Calculated properties

Formula, Space group, System, Functional, Remark, Result
NiPd3Cu12, P4/mmm, -, DFT-r2SCAN, -, electronic DOS at the Fermi energy 0.42 per eV per atom
CaIrZn2(010), Cmcm, "top layer Ca, then 2 Zn", DFT-r2SCAN, -, "shift of the outer Ca atoms toward the vacuum, relative to the slab midplane -0.13 Å"
AgIn7, Fm-3m, -, DFT-r2SCAN, -, 4d orbital population per Ag atom (occupied states) 9.8; band center ε_4d − EF of occupied Ag states -4.73 eV; 5s orbital population per In atom (occupied states) 1.3; band center ε_5s − EF of occupied In states -4.58 eV; 5p orbital population per In atom (occupied states) 1.8; band center ε_5p − EF of occupied In states -3.62 eV
LaY7O12, C2/c, "zirconium-for-lanthanum substitution (Zr(La)), at the allowed chemical potentials that minimize its formation energy", r2SCAN with HSE06 band edges, further charges may be stable, formation energy (EF = Eg/2) -1.34 eV
Y5Ge3, P63/mcm, under 1.5 GPa pressure, DFT-r2SCAN, -, volume 24.7 A^3/atom
Zr2PdNiSi4, Pm, -, PET-OMat-S (machine-learned potential), without LO-TO splitting, maximum zone-center phonon frequency (no LO-TO splitting) 355 cm-1
PbBiSbO6, P-31c, -, DFT-r2SCAN, -, nearest-neighbour bond length d(Sb–O) 2.00 Å; nearest-neighbour bond length d(Pb–O) 2.17 Å; nearest-neighbour bond length d(Bi–O) 2.39 Å
cubic carnegieite NaAlSiO4, -, electron transport, r2SCAN + SOC, -, 600 K Seebeck coefficient when doped to 1e+18 carriers per cubic centimeter -498 μV K⁻¹; 600 K Seebeck coefficient when doped to 1e+19 carriers per cubic centimeter -302 μV K⁻¹; 600 K Seebeck coefficient when doped to 1e+20 carriers per cubic centimeter -127 μV K⁻¹
Li2Ni2PdO6, C2/m, -, DFT-HSE06, -, calculated smallest valence-to-conduction band separation at the same k-point 2.33 eV
Y2Co3Ni, R-3m, -, DFT-r2SCAN, -, volume scaling exponent of the magnetic moment 1.17; bulk modulus 110 GPa
CaYIr2Ge4, Immm, -, DFT-r2SCAN, -, density of states at the Fermi energy including spin-orbit interaction 0.31 per eV per atom
K2Zn2CrSe4, C2/m, -, r2SCAN+rVV10, -, volume 24.4 A^3/atom
RbNaI2O6, Pm, -, DFT-r2SCAN, -, calculated smallest direct gap 3.028 eV
MnFeAl4, P4/mmm, -, DFT-r2SCAN, -, B0 116 GPa
Tl2PbZrSe4, C2/c, -, r2SCAN + SOC, "The undoped crystal's own electrons and holes change the coefficient by 10 μV/K or more up to 10¹⁸ per cm³ at 900 K, and the second set's often at heavier doping and lower temperature too. Those values hang on the gap, and on giving electrons and holes the same relaxation time. r2SCAN usually makes a gap too narrow. HSE06 gives these bands a gap of 0.82 eV", number density of carriers of each sign without doping at 300 K 2.4e+13 per cm³; number density of carriers of each sign without doping at 600 K 3.5e+16 per cm³; number density of carriers of each sign without doping at 900 K 6.2e+17 per cm³
Hf4CoAuP2, Pm, -, DFT-r2SCAN, -, plasma energy 2.13 eV; Fermi-surface rms average of vF 2.76 ×10⁵ m/s; electrical resistivity times electron MFP 32.9 ×10⁻¹⁶ Ω m²; minimum plasma frequency 1.26 eV; maximum plasma frequency 3.07 eV; product of bulk resistivity and mean free path (ρ0λ) along the optimal axis 17.0 ×10⁻¹⁶ Ω m²